At the LDA level, CuAl in Pm-3m shows a cell volume (Z = 1) of 25.17 Å³.
At the LDA level, orthorhombic NiBiO₃ in Pnma shows a conventional cell volume (20 atoms) of 213.7 Å³.
At the SevenNet-l3i5 (machine-learned potential) level, ScLaSb in P4/nmm shows a volume of the unit cell (6 atoms) of 173.8 Å³ and a volume per atom of 28.96 Å³.
According to r2SCAN+rVV10, PtPbSe in Pca2₁ has a conventional cell volume (12 atoms) of 262.1 Å³.
At the r2SCAN+rVV10 level, Ti3Pt4Sb4 in I-42m shows a volume of the unit cell (Z = 2) of 464.6 Å³ and a volume per atom of 21.12 Å³.
At the PBE level, TaTe4 in P4/mcc shows a unit cell volume of 303.7 Å³, a number of atoms in the cell of 10 and a volume per atom of 30.37 Å³.
At the r2SCAN+SOC level, Pd2AuSn2 in P-3m1 shows a volume of the conventional unit cell of 98.52 Å³ and a number of atoms in the cell of 5.
At the TPSS level, AuNiAg₂ in P4/mmm shows a unit cell volume of 61.80 Å³ and a number of formula units Z of 1.
At the r2SCAN+rVV10 level, Ga₂SbP in I4̄2d shows a conventional cell volume of 381.8 Å³ and a number of atoms in the cell of 16.
At the r2SCAN level, SrLiBS₃ in Pnma shows a volume of the unit cell of 487.0 Å³ and a number of atoms in the cell of 24.
At the MACE-MPA-0 (machine-learned potential) level, RuTaGe in P4/nmm shows a unit cell volume (Z = 2) of 99.72 Å³.
According to PBE, MnTa in Cmmm has a cell volume V (4 atoms) of 58.86 Å³.
At the r2SCAN level, AgNi₉V₂ in P4/mmm shows a conventional cell volume (12 atoms) of 135.0 Å³.
According to r2SCAN, In2MoO6 in Pbcn has a volume of the conventional unit cell of 434.9 Å³ and a number of formula units Z of 4.
According to PBE, Ga₃AlB₂P₆ in Pm has a unit cell volume of 210.1 Å³ and a number of atoms in the cell of 12.
According to LDA, UPS in P4/nmm has a unit cell volume of 104.6 Å³, a number of formula units Z of 2 and a volume per atom of 17.44 Å³.
According to AM05, MoRb₂I₄Br₂ in I4/mmm has a unit cell volume (18 atoms) of 712.4 Å³ and a volume per atom of 39.58 Å³.
According to PBEsol, LiRh2Ge in Fm-3m has a cell volume V of 198.8 Å³ and a number of atoms in the cell of 16.
According to PET-OMAD-S (machine-learned potential), SnGeSe₂ in R3m has a unit cell volume (hexagonal axes, 12 atoms) of 287.2 Å³ and a volume per atom of 23.93 Å³.
At the LDA level, AgLaSb₂ in P4/nmm shows a unit cell volume of 198.3 Å³ and a number of atoms in the cell of 8.
According to LDA, HgCdI4 in I-4 has a unit-cell volume of 446.5 Å³, a number of atoms in the cell of 12 and a volume per atom of 37.21 Å³.
At the PBEsol level, HfZrS4 in P21/c shows a unit-cell volume (12 atoms) of 260.1 Å³.
According to HSE06, TcCaO₃ in Pnma has a volume of the conventional unit cell (Z = 4) of 230.4 Å³.
At the r2SCAN level, PdPtSi₂ in Pmc2₁ shows a volume of the unit cell of 119.6 Å³ and a number of atoms in the cell of 8.
According to PET-OMAD-S (machine-learned potential), Zn₂CdMgS₄ in R3m has a unit cell volume (hexagonal axes) of 513.1 Å³ and a number of formula units Z of 3.
At the PBEsol level, NbZr₂CN in C2 shows a volume of the conventional unit cell of 275.8 Å³, a number of atoms in the cell of 20 and a volume per atom of 13.79 Å³.
According to LDA, MgZnO2 in R3m has a unit cell volume (hexagonal axes) of 136.8 Å³, a number of atoms in the cell of 12 and a volume per atom of 11.40 Å³.
According to r2SCAN, Sn₄Ni₁₅Mg in P4/mmm has a volume of the conventional unit cell (20 atoms) of 248.0 Å³.
According to LDA, SiGe in I4̄m2 has a volume of the unit cell (4 atoms) of 65.37 Å³.
According to PBE+D3, Co₃Lu in R3̄m has a unit cell volume (hexagonal axes) of 490.0 Å³ and a number of formula units Z of 9.
According to PET-OMat-S+D3(BJ) (machine-learned potential), Sb₂SeSTe in Pm has a unit cell volume of 270.8 Å³, a number of formula units Z of 2 and a volume per atom of 27.08 Å³.
At the PBEsol level, PtSnSe₄ in Imma shows a unit cell volume of 600.5 Å³ and a number of atoms in the cell of 24.